DFT results

Q: What does PET-OMat-S (machine-learned potential) give for K2LaReN4 (I-4) (remark: doubtful: it relaxed to a cell whose proportions differ from the given one's by over 8%)?
A: The cell volume (Z = 2) is 339.1 Å³.

Task: estimate the r2SCAN result for orthorhombic ScTi3N (scandium titanium nitride) (Pmn2_1, No. 31).
Answer: cell volume 157.7 Å³ and number of formula units Z 2

Q: What does r2SCAN+D4 give for triclinic (H2SO4)(N3S4)(HSO4) (P1, No. 1)?
A: The cell volume is 283.0 Å³ and the number of formula units Z is 1.

Task: estimate the r2SCAN+rVV10 result for rhombohedral AgBiTe2 (silver bismuth telluride) (R3m, No. 160).
Answer: cell volume (hexagonal axes) 739.0 Å³, number of formula units Z 6 and volume per atom 30.79 Å³

Task: estimate the r2SCAN result for monoclinic Ga2IrO5 (gallium iridium oxide) (C2/c, No. 15).
Answer: cell volume (Z = 4) 330.9 Å³ and volume per atom 10.34 Å³

Q: What does PBEsol give for tetragonal ZrSnS4 (zirconium tin sulfide) (I-4m2, No. 119)?
A: The cell volume (Z = 2) is 315.9 Å³ and the volume per atom is 26.33 Å³.

Task: estimate the PET-OMat-S (machine-learned potential) result for CaCdAl4Ge2 (R-3m).
Answer: cell volume (hexagonal axes) 524.8 Å³, number of atoms in the cell 24 and volume per atom 21.86 Å³

Task: estimate the r2SCAN+rVV10 result for C10H10N4O6Zn (P21/c).
Answer: cell volume 556.1 Å³ and number of atoms in the cell 62

Q: What does PBE0 give for Ga2SiO5 (P-1)?
A: The cell volume is 321.6 Å³ and the number of atoms in the cell is 32.

Task: estimate the r2SCAN result for hexagonal Co6ZnGaGe4 (cobalt zinc gallium germanide) (P6/mmm, No. 191) (remark: doubtful).
Answer: cell volume 163.3 Å³ and number of formula units Z 1

Q: What does r2SCAN give for rhombohedral MgMnN2 (magnesium manganese nitride) (R-3m, No. 166)?
A: The cell volume (hexagonal axes, Z = 3) is 108.5 Å³.

Task: estimate the r2SCAN+rVV10 result for trigonal W2CrS4Se2 (P3m1, No. 156).
Answer: cell volume 170.2 Å³ and number of atoms in the cell 9